Calculated properties

Task: estimate the r2SCAN+rVV10 result for the potassium cobalt sulfide KCoS2 (space group I-4m2, tetragonal).
Answer: cell volume V 169.8 Å³ and number of atoms in the cell 8

Q: What does DFT-r2SCAN give for intermetallic Au2Bi (space group Fd-3m, cubic)?
A: The volume of the unit cell (24 atoms) is 517.0 Å³.

Q: What does DFT-PBEsol give for intermetallic RuMo (space group P-6m2, hexagonal)?
A: The conventional cell volume is 28.55 Å³, the number of atoms in the cell is 2 and the volume per atom is 14.28 Å³.

Q: What does DFT-r2SCAN give for the niobium gallium bismuth antimonide Nb4Ga4BiSb3 (space group I4mm, tetragonal)?
A: The unit cell volume (Z = 2) is 470.2 Å³.

Q: What does r2SCAN+U+rVV10 give for KMn2InBr6 (space group C2/c)?
A: The unit cell volume (Z = 4) is 1314 Å³.

Q: What does PET-OMat-S (machine-learned potential) give for intermetallic CoAg2Cu (space group P-6m2, hexagonal)?
A: The volume of the conventional unit cell (4 atoms) is 58.89 Å³.

Q: What does DFT-PBEsol give for intermetallic InTaNi2 (space group P4/mmm, tetragonal)?
A: The unit-cell volume (Z = 1) is 59.08 Å³.

Q: What does PET-MAD-S 1.6 (machine-learned potential) give for the indium gallium nitride InGa3N4 (space group P3m1, trigonal)?
A: The volume of the unit cell (16 atoms) is 198.2 Å³.

Task: estimate the PET-OMAD-S (machine-learned potential) result for the scandium gallium yttrium nitride Sc2Ga2YN5 (space group I-4m2, tetragonal).
Answer: volume of the unit cell 272.7 Å³, number of atoms in the cell 20 and volume per atom 13.63 Å³

Task: estimate the r2SCAN+rVV10 result for the scandium bismuth telluride Sc3Bi2Te (space group C2/m, monoclinic).
Answer: conventional cell volume (Z = 4) 630.0 Å³

Task: estimate the DFT-PBEsol result for intermetallic LaGa2 (space group P6/mmm, hexagonal).
Answer: unit cell volume (3 atoms) 69.80 Å³

Task: estimate the DFT-r2SCAN result for intermetallic ZrTiPt2Pd4 (space group P4/mmm, tetragonal).
Answer: conventional cell volume (8 atoms) 124.1 Å³

Task: estimate the HISS result for Ta2AsP (space group Pmc21, orthorhombic).
Answer: unit cell volume 133.5 Å³ and number of formula units Z 2

Task: estimate the MACE-MPA-0 (machine-learned potential) result for ZnCu2O3 (space group Cmmm).
Answer: volume of the unit cell 128.3 Å³, number of formula units Z 2 and volume per atom 10.69 Å³

Task: estimate the PET-OMat-S (machine-learned potential) result for rock-salt ScSb.
Answer: cell volume (8 atoms) 204.7 Å³ and volume per atom 25.59 Å³

Task: estimate the RPBE result for tetragonal CsAuI3 perovskite.
Answer: unit cell volume (Z = 4) 1074 Å³